First-principles data

crystal; symmetry; functional; result
TaVNi₆; Pmm2; r2SCAN meta-GGA; "conventional cell volume 91.86 Å³; number of atoms in the cell 8"
Pb₂Sn₄Se₃Te₃; P2/m; DFT (PBEsol); "cell volume 352.4 Å³; number of atoms in the cell 12"
YAlN₂; P4̄m2; MACE-MPA-0+D3(BJ) (machine-learned potential); conventional cell volume (Z = 1) 55.54 Å³
Ba₂CuSi₂O₇; P4̄2₁m; SevenNet-l3i5 (machine-learned potential); "cell volume 379.6 Å³; number of atoms in the cell 24; volume per atom 15.82 Å³"
ZrTiO4; P-4m2; MACE-MPA-0 (machine-learned potential); unit cell volume (6 atoms) 66.37 Å³
ZrTaRu₂; P4/mmm; optB88-vdW; conventional cell volume (4 atoms) 66.81 Å³
Ti₃MnFe₄Co₄AlSi₃; R3m; r2SCAN meta-GGA; unit-cell volume (hexagonal axes, 48 atoms) 546.7 Å³
Rb3Mn2Br5Cl2; I4/mmm; r2SCAN+U+rVV10; "conventional cell volume 753.8 Å³; number of formula units Z 2"
TaNbMoC₂; R3m; PET-OMat-S (machine-learned potential); "unit cell volume (hexagonal axes) 188.2 Å³; number of atoms in the cell 15"
hafnium germanate; I4̄m2; SevenNet-l3i5 (machine-learned potential); "conventional cell volume 151.7 Å³; number of formula units Z 2"
SrNiBr₆; R3̄; r2SCAN meta-GGA; "unit cell volume (hexagonal axes, 24 atoms) 700.7 Å³; volume per atom 29.19 Å³"
Ti₂CH; R3̄m; DFT (PBE); cell volume V (hexagonal axes, 12 atoms) 120.0 Å³
Zr₂Ta₃C₅; C2/m; DFT (PBEsol); "unit cell volume 231.8 Å³; number of atoms in the cell 20; volume per atom 11.59 Å³"
GeSi₅; Imm2; DFT (PBEsol); cell volume (12 atoms) 246.6 Å³
KLiBe₅F₁₂; P2₁; r2SCAN+rVV10; "cell volume 546.1 Å³; number of formula units Z 2"
HfTiWSn; P4mm; r2SCAN+SOC; "cell volume V 74.05 Å³; number of formula units Z 1"
cubic perovskite cesium cadmium tribromide; -; r2SCAN meta-GGA; unit-cell volume (Z = 1) 170.5 Å³
Sr₄Ta₂O₉; P3̄c1; HSE06 hybrid DFT; "volume of the conventional unit cell (30 atoms) 458.1 Å³; volume per atom 15.27 Å³"
wakefieldite (yttrium vanadate); -; DFT-LDA; "unit cell volume 303.1 Å³; number of formula units Z 4"
AuSn; I4/mmm; OFR2; "unit cell volume 90.06 Å³; number of atoms in the cell 4"
TlB2C6; P6/mmm; r2SCAN meta-GGA; unit cell volume (Z = 1) 127.9 Å³
SrCa₂La; P4/mmm; r2SCAN meta-GGA; unit cell volume (Z = 1) 175.6 Å³
MgZn₃S₂Se₂; R3m; SevenNet-l3i5 (machine-learned potential); volume of the conventional unit cell (hexagonal axes, 24 atoms) 543.6 Å³
ScHfTi₂C₄; P2/m; MS0; "volume of the unit cell (Z = 1) 90.71 Å³; volume per atom 11.34 Å³"